WC predicts that O3-NaCoO$_2$ (-0.5% uniaxial strain along [1-100]) (remark: doubtful) has a hole mass (harmonic mean over directions) of 4.359 m_e.

r2SCAN gives MgBeZn$_3$Se$_5$ (Imm2, No. 44) a hole mass (harmonic mean over directions) of 0.387 m_e.

rev-vdW-DF2 gives RbAu$_2$PSe$_4$ (I222, No. 23) (+1.5% biaxial strain in the (001) plane) a hole mass (harmonic mean over directions) of 0.770 m_e.

LDA gives Pb$_4$Cd$_2$O$_4$BrCl$_3$ (P1, No. 1) (+1.5% biaxial strain in the (010) plane, other dimensions held) a hole mass (harmonic mean over directions) of 1.404 m_e.

MS2 gives LiYTe$_2$ (P3m1, No. 156) a hole mass (harmonic mean over directions) of 0.385 m_e.

HSE06 gives Hf2Ni2AlAs (I-42d) (remark: doubtful) a hole mass (harmonic mean over directions) of 0.491 m_e.

AM05 gives NaCl-type SrO a hole mass (harmonic mean over directions) of 0.836 m_e, a shear modulus (Hill average) of 62.18 GPa, a Young's modulus (Hill average) of 152.4 GPa, an elastic constant C11 of 182.9 GPa, an elastic constant C12 of 47.37 GPa and an elastic constant C44 of 58.72 GPa. As measured, it has a shear modulus of 59 GPa (rocksalt), a Young's modulus of 143 GPa (cubic, polycrystal, 293 K), a C11 of 173 GPa (NaCl type, single crystal, 298 K), a C12 of 43.5 GPa (cubic, single crystal, 300 K) and a C44 of 59 GPa (rock salt, single crystal).

LDA gives CAuClSe (Cmcm, No. 63) (-1% biaxial strain in the (010) plane) a hole mass (harmonic mean over directions) of 1.294 m_e.

PBEsol gives ScBrI2 (P21/m) a hole mass (harmonic mean over directions) of 0.479 m_e, a shear modulus (Hill average) of 6.35 GPa, a Young's modulus (Hill average) of 15.40 GPa, a Poisson's ratio (Hill average) of 0.213 and a longitudinal speed of sound in a polycrystal of 2.040 km/s.

PBEsol gives CsRb2ReO4 (I-4) a hole mass (harmonic mean over directions) of 3.353 m_e.

HSE06 gives SrSiAs$_2$ (I-42d, No. 122) a hole mass (harmonic mean over directions) of 0.287 m_e.

r²SCAN+D3(BJ) predicts that C4H12I4N2 (P-1) (at 3 GPa) has a hole mass (harmonic mean over directions) of 1.190 m_e.

rev-vdW-DF2 gives CCl2F3I (Cmce) (-1.2% uniaxial strain along [001]) a hole mass (harmonic mean over directions) of 1.427 m_e.

PBEsol gives Li$_3$La$_3$Pd$_2$PtSi$_3$ (Imm2, No. 44) (on the lattice of Li3Sc3Pd2PtSi3) (remark: doubtful: the gap is so narrow that the bands may be inverted) a hole mass (harmonic mean over directions) of 0.439 m_e.

PBEsol gives Sr$_2$CaSnTe$_3$Se (Pm, No. 6) a hole mass (harmonic mean over directions) of 0.719 m_e, a shear modulus (Hill average) of 23.39 GPa, a Young's modulus (Hill average) of 58.83 GPa, a highest zone-centre vibration of the computed cell of 186.8 cm⁻¹, an energy of mixing from Sr2CaSnTe4 and Sr2CaSnSe4 in the P2/m structure of 11.82 meV/atom and a Poisson's ratio (Hill average) of 0.258.

PBEsol+D3 predicts that ZnSiO$_3$ (Amm2, No. 38) (remark: doubtful) has a hole mass (harmonic mean over directions) of 1.931 m_e.

r2SCAN gives Lu$_2$TiO$_5$ (C2/c, No. 15) (remark: doubtful) a hole mass (harmonic mean over directions) of 3.257 m_e.

r2SCAN predicts that AgSc$_2$AsSe$_2$ (I-4m2, No. 119) has a hole mass (harmonic mean over directions) of 0.970 m_e.

r²SCAN+D4 predicts that Al$_2$Si$_2$O$_7$ (C2/m, No. 12) (remark: doubtful) has a hole mass (harmonic mean over directions) of 1.966 m_e.

AM05 gives LiAlS$_2$ (R-3m, No. 166) a hole mass (harmonic mean over directions) of 0.766 m_e.

vdW-DF-cx predicts that In$_2$SbAsS$_6$Se$_2$ (P1, No. 1) has a hole mass (harmonic mean over directions) of 1.063 m_e.

r²SCAN+D3(BJ) predicts that Na$_2$AgNbO$_4$ (I-42m, No. 121) has a hole mass (harmonic mean over directions) of 2.203 m_e.

LDA gives BaSrZrPdO$_6$ (F-43m, No. 216) (remark: doubtful) a hole mass (harmonic mean over directions) of 2.089 m_e.

PBEsol predicts that Pb$_2$Cd$_2$SnSe$_5$ (R-3m, No. 166) (R-3m order with 25% unlike pairs) (remark: doubtful: the gap is so narrow that the bands may be inverted) has a hole mass (harmonic mean over directions) of 0.353 m_e.